Calculated properties

La4SnSiGe4 [P4/m] / optPBE-vdW / unit-cell volume 260.8 Å³ / number of formula units Z 1
Cu4Co3IrTe8 [R-3m] / SevenNet-l3i5 (machine-learned potential) / unit-cell volume (hexagonal axes, Z = 3) 1164 Å³
NiGaO3 [P-1] / r2SCAN / unit-cell volume 93.90 Å³ / number of atoms in the cell 10
TiNbVSi6 [P2] / PET-OMat-S (machine-learned potential) / unit-cell volume 125.5 Å³ / number of formula units Z 1
Tl3MnCr2S6 [C2/m] / r2SCAN / unit-cell volume (Z = 2) 500.2 Å³
SrGa2Se2Te2 [Cccm] / PET-OMAD-S (machine-learned potential) / unit-cell volume (28 atoms) 818.0 Å³
Ca4SeSF4 [C2/m] / SevenNet-0 (machine-learned potential) / unit-cell volume 368.2 Å³ / number of formula units Z 2
zinc-blende magnesium selenide / PBEsol / unit-cell volume 209.3 Å³ / number of atoms in the cell 8
Mg2Co3Ga [P6_3/mmc] / PBEsol / unit-cell volume 161.0 Å³ / number of formula units Z 2 / volume per atom 13.42 Å³
K2PbIn2O6 [C2/m] / r2SCAN / unit-cell volume (Z = 2) 353.5 Å³
NaMnSb [P4/nmm] / HSE06 (remark: not the ground state) / unit-cell volume 167.6 Å³ / number of formula units Z 2 / volume per atom 27.94 Å³
Ta3WSi2 [C2] / LAK / unit-cell volume (Z = 4) 383.9 Å³
MgMn5O8 [I-4m2] / r²SCAN+U / unit-cell volume 311.6 Å³ / number of formula units Z 2
KEuSb3 [Fddd] / PBE+U / unit-cell volume (80 atoms) 2776 Å³ / volume per atom 34.70 Å³
MgTa2Se6 [Imm2] / r2SCAN / unit-cell volume 451.1 Å³ / number of atoms in the cell 18
VPtPdCu [F-43m] / r²SCAN+rVV10 / unit-cell volume (16 atoms) 217.8 Å³ / volume per atom 13.61 Å³
Ru3Pt [Imm2] / MACE-MPA-0 (machine-learned potential) / unit-cell volume 113.3 Å³ / number of atoms in the cell 8 / volume per atom 14.16 Å³
K2MgPdF6 [Pmma] / r2SCAN / unit-cell volume (20 atoms) 285.4 Å³ / volume per atom 14.27 Å³
Cs2Na3AgF6 [C2] / r2SCAN / unit-cell volume 426.5 Å³ / number of formula units Z 2
MgY2Cu [Cmmm] / PBEsol / unit-cell volume (Z = 2) 188.6 Å³ / volume per atom 23.57 Å³
SbTe2 [C2/m] / PBEsol / unit-cell volume 367.6 Å³ / number of atoms in the cell 12
CrTiF8 [P21] / r²SCAN+U+rVV10 / unit-cell volume 473.2 Å³ / number of atoms in the cell 40
Pd3Ge4 [C2/m] / PBEsol / unit-cell volume 235.3 Å³ / number of atoms in the cell 14
KNa3Pb4Te2Se4 [R-3m] / r²SCAN+rVV10 / unit-cell volume (hexagonal axes) 2530 Å³ / number of atoms in the cell 84